Calculated properties

LiSi2N3 (space group Cmc21), N on Si's site, in the growth that favours it most; r2SCAN with HSE06 band edges; defect formation energy E^f for a mid-gap Fermi level: 7.72 eV
Al5C3N (space group P6_3/mmc), antimony interstitial defect; the study of a defect (r2SCAN, against HSE06's band edges, with one trapped carrier's self-interaction removed); energy of formation of the defect with the Fermi energy at the gap centre, in the growth limit that favours it: 7.89 eV; ΔE_f of the interstitial (E_F at mid-gap, μ of the pure element): 7.74 eV
Ba2Pa2O7 (space group Imma); DFT (r2SCAN); hole effective mass along the a axis: 0.91 m₀; m_h* along b: 1.0 m₀; hole eff. mass (c direction): 1.6 m₀
Ba2Pd4Sn3As (space group P-4m2); DFT (r2SCAN); number of 5p electrons per barium atom in filled states: 6.0; occupied Ba 5p band center relative to the Fermi level: -13.47 eV; number of 4d electrons per palladium atom in filled states: 9.4; occupied Pd 4d band center relative to the Fermi level: -3.14 eV; number of 5s electrons per tin atom in filled states: 1.6; occupied Sn 5s band center relative to the Fermi level: -7.38 eV
Au2InBi (space group Pm); DFT (r2SCAN); interband contribution to ε_2 at 3 eV: 9.3; interband contribution to ε_2 at 5 eV: 4.2
Cd2HgZn3Se6 (space group Cm), neutral Se vacancy (next to 2 Cd and 2 Zn), 36-atom cell; hybrid DFT (HSE06); mean outward relaxation of the nearest neighbours around the defect: -0.090 Å; max. displacement of host atoms: 0.755 Å
LiFeGe2O6 (space group C2/c), evaluated at temperature T = 300 K; r2SCAN+U; frequency ω at which the normalized cumulative κ_L reaches 50%: 66 1/cm; frequency ω at which the normalized cumulative κ_L reaches 90%: 163 1/cm
aragonite-type NdBO3 (101)/cubic PbSe (100) interface; r2SCAN+rVV10; ideal work of separation (W_sep): 0.55 J/m2; shortest distance across the interface: 2.35 Å; interface dipole: -0.79 eV
V5Se2 (space group I4/mmm); rVV10; mass per unit volume: 6.118 g/cc; mean nearest-neighbour (NN) spacing: 2.593 Å; unit-cell edge length a: 3.155 Å; c: 22.50 Å; average distance from the V site to its first coordination shell: 2.783 Å
Sc4C3 (space group I-43d); DFT (r2SCAN); electric field gradient V_zz at Sc: 1.50 ×10²¹ V/m²; η of the EFG at Sc: 0.00; size of the Sc NMR quadrupolar coupling C_Q: 7.97 MHz; Sc NQR frequency ν_NQR (highest line): 1.71 MHz; electric field gradient V_zz at C: 2.20 ×10²¹ V/m²; η of the EFG at C: 0.00
caesium telluride (space group Fm-3m); DFT (PBEsol); mean atomic volume: 56.4 A^3/atom
Mg2Zn3S4Te (space group R3m), +0.75% biaxial strain parallel to (0001); GW (G0W0 from r2SCAN); calculated smallest direct gap: 1.750 eV